First-principles data

monoclinic HgCdO2(11-1) on monoclinic magnesium molybdate (010)
functional: r2SCAN+rVV10 with HSE06 band edges
valence band offset (HgCdO2 relative to MgMoO4): 1.43 eV
conduction band offset (HgCdO2 relative to MgMoO4): -1.84 eV

tetragonal SrTiN2(001) on cubic gallium arsenide (100), fit 2
functional: r2SCAN+rVV10 with HSE06 band edges
valence band offset (SrTiN2 relative to GaAs): -1.20 eV
conduction band offset (SrTiN2 relative to GaAs): -0.585 eV

cubic zinc selenide (110) on monoclinic Gd3BiO3(100)
functional: r2SCAN+rVV10 with HSE06 band edges
remark: 4f levels left out
valence band offset (ZnSe relative to Gd3BiO3): -2.41 eV
conduction band offset (ZnSe relative to Gd3BiO3): -0.69 eV

cubic zinc diselenide (100) on tetragonal germanium dioxide (100)
functional: r2SCAN+rVV10 with HSE06 band edges
valence band offset (ZnSe2 relative to GeO2): 3.20 eV
conduction band offset (ZnSe2 relative to GeO2): 1.11 eV

tetragonal barium ditelluride (112) on orthorhombic magnesium germanium nitride (100)
functional: r2SCAN+rVV10 with HSE06 band edges
valence band offset (BaTe2 relative to MgGeN2): 1.63 eV
conduction band offset (BaTe2 relative to MgGeN2): -1.46 eV

cubic sodium chloride (110) on orthorhombic Ba2ZnAs2(010)
functional: r2SCAN+rVV10 with HSE06 band edges
valence band offset (NaCl relative to Ba2ZnAs2): -4.48 eV
conduction band offset (NaCl relative to Ba2ZnAs2): 1.09 eV

trigonal SrMg2Bi2(0001) on rhombohedral alumina(0001)
functional: r2SCAN+rVV10 with HSE06 band edges
valence band offset (SrMg2Bi2 relative to Al2O3): 5.07 eV
conduction band offset (SrMg2Bi2 relative to Al2O3): -2.56 eV

hexagonal indium nitride (10-10) on monoclinic bismuth dioxide (100)
functional: r2SCAN+rVV10 with HSE06 band edges
valence band offset (InN relative to BiO2): 0.496 eV
conduction band offset (InN relative to BiO2): -1.13 eV

P2/c InTaO4(010) on Fdd2 PtF4(010)
functional: r2SCAN+rVV10 with HSE06 band edges
valence band offset (InTaO4 relative to PtF4): 1.41 eV
conduction band offset (InTaO4 relative to PtF4): 3.47 eV

rhombohedral calcium cyanamide (01-12) on cubic praseodymium nitride (100)
functional: r2SCAN+rVV10 with HSE06 band edges
remark: 4f levels left out
valence band offset (CaCN2 relative to PrN): -2.05 eV
conduction band offset (CaCN2 relative to PrN): 2.38 eV

tetragonal AlInAs2(001) [zincblende (100)] on chalcopyrite copper aluminum ditelluride (001), fit 4
functional: r2SCAN+rVV10 with dielectric-dependent hybrid r2SCAN band edges
remark: not checked against measurements
valence band offset (AlInAs2 relative to CuAlTe2): -0.57 eV
conduction band offset (AlInAs2 relative to CuAlTe2): -1.21 eV

R-3m ScAlCO(01-12) on I4/mmm Ba2HfS4(001)
functional: r2SCAN+rVV10 with HSE06 band edges
valence band offset (ScAlCO relative to Ba2HfS4): 2.05 eV
conduction band offset (ScAlCO relative to Ba2HfS4): 1.59 eV

tetragonal zinc germanium arsenide (110) on monoclinic magnesium molybdate (110)
functional: r2SCAN+rVV10 with HSE06 band edges
valence band offset (ZnGeAs2 relative to MgMoO4): 3.21 eV
conduction band offset (ZnGeAs2 relative to MgMoO4): -0.880 eV

tetragonal bismuth oxychloride (001) on hexagonal tungsten disulfide (0001)
functional: r2SCAN+rVV10 with HSE06 band edges
valence band offset (BiOCl relative to WS2): -2.81 eV

tetragonal zinc tin arsenide (100) on cubic barium magnesium tungstate (100)
functional: r2SCAN+rVV10 with HSE06 band edges
valence band offset (ZnSnAs2 relative to Ba2MgWO6): 3.00 eV
conduction band offset (ZnSnAs2 relative to Ba2MgWO6): -0.64 eV

tetragonal Ba2ZrO4(110) on monoclinic niobium pentoxide (100)
functional: r2SCAN+rVV10 with HSE06 band edges
valence band offset (Ba2ZrO4 relative to Nb2O5): 0.51 eV
conduction band offset (Ba2ZrO4 relative to Nb2O5): 1.02 eV